{"formula": "Dy4Zn3Al3As9", "sg": "P-3m1", "xc": "r²SCAN", "shear elastic modulus [GPa]": 37.8, "Young's modulus [GPa]": 94.8}
{"formula": "NiPd4O5", "sg": "Ama2", "xc": "r2SCAN+U", "shear elastic modulus [GPa]": 43, "Young's modulus [GPa]": 118}
{"formula": "InTe", "sg": "Fm-3m", "xc": "r²SCAN", "shear elastic modulus [GPa]": 15, "Young's modulus [GPa]": 41}
{"formula": "gallium iodate (Ga(IO3)3)", "sg": "P6_3", "xc": "r²SCAN", "shear elastic modulus [GPa]": 20, "Young's modulus [GPa]": 52}
{"formula": "KNaCuAsS4", "sg": "I-4", "xc": "r2SCAN+rVV10", "shear elastic modulus [GPa]": 17, "Young's modulus [GPa]": 44}
{"formula": "Mg3Hf2Ni2", "sg": "Cmmm", "xc": "r²SCAN", "shear elastic modulus [GPa]": 43, "Young's modulus [GPa]": 107}
{"formula": "CaMgB4C4", "sg": "P4/nbm", "xc": "r2SCAN+rVV10", "shear elastic modulus [GPa]": 79, "Young's modulus [GPa]": 201}
{"formula": "MgZn2Cr3O8", "sg": "R-3m", "xc": "r2SCAN+U", "shear elastic modulus [GPa]": 84.4, "Young's modulus [GPa]": 221, "Poisson ratio": 0.31, "density [g/cm3]": 5.07, "bulk modulus [GPa]": 189, "universal anisotropy": 0.39}
{"formula": "Na4MgNiTi2O8", "sg": "P4/mmm", "xc": "r2SCAN+U", "shear elastic modulus [GPa]": 76, "Young's modulus [GPa]": 182}
{"formula": "AgCu2(O2)(SO4)2", "sg": "P-1", "xc": "r2SCAN+U", "shear elastic modulus [GPa]": 22, "Young's modulus [GPa]": 54}
{"formula": "Th3Te", "sg": "Pbcm", "xc": "PBEsol", "shear elastic modulus [GPa]": 24, "Young's modulus [GPa]": 65}
{"formula": "WMoTe3Se", "sg": "P-6m2", "xc": "r2SCAN+rVV10", "shear elastic modulus [GPa]": 32.4, "Young's modulus [GPa]": 77.5, "Poisson ratio": 0.20, "density [g/cm3]": 8.44, "bulk modulus [GPa]": 35.1, "universal anisotropy": 2.5}
{"formula": "Sc2MnNiGa4", "sg": "Amm2", "xc": "r²SCAN", "shear elastic modulus [GPa]": 61.8, "Young's modulus [GPa]": 155, "Poisson ratio": 0.25, "density [g/cm3]": 6.23, "bulk modulus [GPa]": 103, "universal anisotropy": 0.56}
{"formula": "Sr3Mg7Ag2", "sg": "R-3m", "xc": "r²SCAN", "shear elastic modulus [GPa]": 16.9, "Young's modulus [GPa]": 43.1, "Poisson ratio": 0.28, "density [g/cm3]": 3.22, "bulk modulus [GPa]": 32.1, "universal anisotropy": 0.08}
{"formula": "W2MoSi6", "sg": "C222", "xc": "r²SCAN", "shear elastic modulus [GPa]": 166, "Young's modulus [GPa]": 403, "Poisson ratio": 0.21, "density [g/cm3]": 8.75, "bulk modulus [GPa]": 233, "universal anisotropy": 0.07}
{"formula": "Hg2V2O7", "sg": "Pnma", "xc": "r²SCAN", "shear elastic modulus [GPa]": 34.4, "Young's modulus [GPa]": 93.0, "Poisson ratio": 0.35, "density [g/cm3]": 7.26, "bulk modulus [GPa]": 103, "universal anisotropy": 0.64}
{"formula": "spinel zinc cobaltite", "xc": "r2SCAN+U", "shear elastic modulus [GPa]": 94.4, "Young's modulus [GPa]": 249, "Poisson ratio": 0.32, "density [g/cm3]": 6.25, "bulk modulus [GPa]": 229, "universal anisotropy": 0.36}
{"formula": "Ti8Sn4ON3", "sg": "P-3m1", "xc": "r²SCAN", "shear elastic modulus [GPa]": 64.2, "Young's modulus [GPa]": 166, "Poisson ratio": 0.29, "density [g/cm3]": 6.57, "bulk modulus [GPa]": 129, "universal anisotropy": 0.76}
{"formula": "PbCuVO4(OH)", "sg": "Pnma", "xc": "r²SCAN", "shear elastic modulus [GPa]": 33.6, "Young's modulus [GPa]": 88.6, "Poisson ratio": 0.32, "density [g/cm3]": 6.22, "bulk modulus [GPa]": 78.0, "universal anisotropy": 0.51, "expt.": "density 5.9 g/cm³ (mottramite)"}
{"formula": "Ag2BeSnTe4", "sg": "I-4", "xc": "r2SCAN+rVV10", "shear elastic modulus [GPa]": 17, "Young's modulus [GPa]": 47}
{"formula": "NaBa8Cu3(AsO4)7(SO4)", "sg": "P1", "xc": "r2SCAN+U", "shear elastic modulus [GPa]": 20, "Young's modulus [GPa]": 54}
{"formula": "Y3CuAl3Si2", "sg": "P-62m", "xc": "r²SCAN", "shear elastic modulus [GPa]": 61.6, "Young's modulus [GPa]": 151, "Poisson ratio": 0.23, "density [g/cm3]": 4.50, "bulk modulus [GPa]": 92.4, "universal anisotropy": 0.55}
{"formula": "Y3PdAl3Si2", "sg": "P-62m", "xc": "r²SCAN", "shear elastic modulus [GPa]": 65, "Young's modulus [GPa]": 161}
{"formula": "silver sulfide iodide (Ag3SI)", "sg": "R3", "xc": "r²SCAN", "shear elastic modulus [GPa]": 11.0, "Young's modulus [GPa]": 30.6, "Poisson ratio": 0.39, "density [g/cm3]": 6.78, "bulk modulus [GPa]": 47.0, "universal anisotropy": 0.26, "expt.": "Ag3SI (β, Pm-3m): density 6.86 g/cm³ (single crystal, measured density)"}
{"formula": "Sc3V11C12", "sg": "Cm", "xc": "r²SCAN", "shear elastic modulus [GPa]": 87, "Young's modulus [GPa]": 223}
{"formula": "Ho14Si3As13", "sg": "P-6m2", "xc": "r²SCAN", "shear elastic modulus [GPa]": 57, "Young's modulus [GPa]": 140}
{"formula": "SrIrAs2", "sg": "Cmcm", "xc": "r²SCAN", "shear elastic modulus [GPa]": 34.0, "Young's modulus [GPa]": 90.7, "Poisson ratio": 0.33, "density [g/cm3]": 8.33, "bulk modulus [GPa]": 90.3, "universal anisotropy": 0.34}
{"formula": "La2Ag4Zn3Al", "sg": "P-4m2", "xc": "r²SCAN", "shear elastic modulus [GPa]": 12.9, "Young's modulus [GPa]": 36.6, "Poisson ratio": 0.42, "density [g/cm3]": 7.34, "bulk modulus [GPa]": 77.2, "universal anisotropy": 3.4}
{"formula": "AgTi4S8", "sg": "R-3m", "xc": "r²SCAN", "shear elastic modulus [GPa]": 16.4, "Young's modulus [GPa]": 44.0, "Poisson ratio": 0.34, "density [g/cm3]": 3.45, "bulk modulus [GPa]": 37.9, "universal anisotropy": 23}
{"formula": "KGeSb", "sg": "R3m", "xc": "r2SCAN+rVV10", "shear elastic modulus [GPa]": 21, "Young's modulus [GPa]": 51}
{"formula": "Na5Y4Si4O16F", "sg": "I-4", "xc": "r²SCAN", "shear elastic modulus [GPa]": 54.5, "Young's modulus [GPa]": 141, "Poisson ratio": 0.30, "density [g/cm3]": 3.95, "bulk modulus [GPa]": 116, "universal anisotropy": 0.11}
{"formula": "SnCl4", "sg": "P21/c", "xc": "r2SCAN+rVV10", "shear elastic modulus [GPa]": 5.5, "Young's modulus [GPa]": 13.5, "Poisson ratio": 0.23, "density [g/cm3]": 2.90, "bulk modulus [GPa]": 8.4, "universal anisotropy": 0.11}